Formula & Symmetry & Functional & Isochoric specific heat at 298 K [J/(g K)] \\
\hline
KC3O5N4H & P-1 & DFT-r2SCAN & 0.861 \\